| Compound | Symmetry | Case | Method | Remark | Result |
|---|---|---|---|---|---|
| monoclinic HfO2 | P21/c | Sr on Hf's site next to interstitial F | HSE06 | Sr_Hf–F_i(-1) can rearrange into a lower defect; the host may rearrange around Sr_Hf–F_i(-1); Sr_Hf–F_i can rearrange into a lower defect | net spin moment at charge -1 0 Bohr magnetons |
| α-quartz SiO2 | P3_221, trigonal | complex of a lithium interstitial defect and silicon-site hafnium | HSE06 | the host may rearrange around Hf_Si–Li_i(-1) | net spin moment at charge -1 0 Bohr magnetons |
| 4H-SiC | P63mc | F on C's site next to N on C's site | HSE06 | F_C–N_C(+4) may not be converged | net spin moment at charge +4 0 Bohr magnetons |
| cubic InP | F-43m, cubic | complex of a phosphorus monovacancy and phosphorus-site oxygen | HSE06 | the host may rearrange around O_P–v_P(+2) | net spin moment at charge +2 0 Bohr magnetons |
| wurtzite GaN | P63mc | Fe on Ga's site next to a vacancy of Ga | HSE06 | - | net spin moment at charge -3 5 Bohr magnetons |